First-principles data

Formula, Space group, Case, Theory, "r2SCAN BTE lattice thermal conductivity at 300 K, averaged over x, y and z [W/m-K]", Smallest principal value of the lattice thermal conductivity tensor at 300 K from the Boltzmann transport equation with r²SCAN [W/m-K], "Lattice thermal conductivity anisotropy ratio κ_max/κ_min at 300 K (BTE, r2SCAN)", r2SCAN BTE mode-averaged phonon linewidth normalized by frequency at 300 K [%], Wave-like tunneling fraction of the lattice thermal conductivity at 300 K from the Boltzmann transport equation with r2SCAN [%], "Isotropically averaged lattice contribution to the thermal conductivity for a crystallite size of 20 nm at 300 K (DFT, r2SCAN) [W/m-K]"
CaGeO3 perovskite, Pnma, "temperature: 300, grain: 20", Boltzmann equation in r2SCAN, 9.05, 8.57, 1.12, 2.05, 9.09, 4.4